DFT results

La3V2N6 (I4/mmm), dilute B solute on N's site by DFT-r2SCAN => heat of solution at saturation 2.78 eV, change of volume 6.3 Å³ per solute atom
NiLaBN (P4/nmm, tetragonal), copper dissolved at low concentration by DFT-r2SCAN (remark: it replaces Ni) => heat of solution at saturation 0.61 eV, change of volume 2.4 Å³ per solute atom
SnRhSm (P-62m, hexagonal), scandium dissolved at low concentration by DFT-r2SCAN (remark: it replaces Sm) => heat of solution at saturation 0.37 eV, change of volume -7.8 Å³ per solute atom
Mn2Al3 (P4132), dilute Sn solute by DFT-r2SCAN (remark: it replaces Al) => heat of solution at saturation 1.12 eV, change of volume 10.9 Å³ per solute atom
Ru₂ThSi₂ (I4/mmm, tetragonal), gallium dissolved at low concentration by DFT-r2SCAN (remark: it replaces Si) => heat of solution at saturation -0.06 eV, change of volume 2.6 Å³ per solute atom
TiSb2 (I4/mcm), dilute Mn solute by DFT-r2SCAN (remark: it replaces Ti) => heat of solution at saturation 0.74 eV, change of volume 2.3 Å³ per solute atom, solute moment 3.9 μB
Sn₃Sr (R-3m, rhombohedral), palladium dissolved at low concentration by DFT-r2SCAN (remark: it replaces Sn) => heat of solution at saturation 0.70 eV, change of volume -3.4 Å³ per solute atom
Ta₉Co₂S₆ (P-62m, hexagonal), aluminum dissolved at low concentration by DFT-r2SCAN (remark: it replaces Co) => heat of solution at saturation 0.73 eV, change of volume 2.9 Å³ per solute atom
Zr₅Si₄ (P4₁2₁2, tetragonal), dilute B_Si by DFT-r2SCAN => heat of solution at saturation 1.45 eV, change of volume -7.8 Å³ per solute atom
211 MAX phase AlV₂C, chromium dissolved at low concentration by DFT-r2SCAN (remark: it replaces V) => heat of solution at saturation 0.44 eV, change of volume -1.0 Å³ per solute atom, solute moment 1.5 μB
ZrSi2-type HfGe₂, arsenic dissolved at low concentration by DFT-r2SCAN (remark: it replaces Ge) => heat of solution at saturation 0.90 eV, change of volume 2.1 Å³ per solute atom
cubic Al₃Ti, silicon dissolved at low concentration by DFT-r2SCAN (remark: it replaces Al) => heat of solution at saturation 0.82 eV, change of volume -3.0 Å³ per solute atom
LaIrIn2 (Cmcm), dilute Si solute by DFT-r2SCAN (remark: it replaces In) => heat of solution at saturation 1.17 eV, change of volume -6.5 Å³ per solute atom
Ti3O (P-31c), dilute Rh solute by DFT-r2SCAN (remark: it replaces Ti) => heat of solution at saturation 2.11 eV, change of volume 0.9 Å³ per solute atom
beta-MoB₂ (R-3m, rhombohedral), bismuth dissolved at low concentration by DFT-r2SCAN (remark: it replaces Mo) => heat of solution at saturation 6.79 eV, change of volume 12.1 Å³ per solute atom
ordered Sn₀.₂₅Ge₀.₇₅ (P-4m2, tetragonal), dilute B_Ge by DFT-r2SCAN => heat of solution at saturation 1.12 eV, change of volume -25.1 Å³ per solute atom
L12 Mn₃Ge, scandium dissolved at low concentration by DFT-r2SCAN (remark: it replaces Mn) => heat of solution at saturation 1.28 eV, change of volume 11.5 Å³ per solute atom, solute moment 0.2 μB
rock salt TiC (Fm-3m, cubic), dilute La_Ti by DFT-r2SCAN => heat of solution at saturation 5.95 eV, change of volume 18.0 Å³ per solute atom
Ru₂B₃ (P6₃/mmc, hexagonal), dilute Ta_Ru by DFT-r2SCAN => heat of solution at saturation 1.51 eV, change of volume 4.4 Å³ per solute atom
Ga₃Hf₂ (Fdd2, orthorhombic), silicon dissolved at low concentration by DFT-r2SCAN (remark: it replaces Ga) => heat of solution at saturation 0.21 eV, change of volume -2.8 Å³ per solute atom
Ti₅Si (R32, rhombohedral), phosphorus dissolved at low concentration by DFT-r2SCAN (remark: it replaces Si) => heat of solution at saturation 1.04 eV, change of volume -2.8 Å³ per solute atom
In₅Ti₂ (P4/mbm, tetragonal), antimony dissolved at low concentration by DFT-r2SCAN (remark: it replaces In) => heat of solution at saturation 0.38 eV, change of volume 0.1 Å³ per solute atom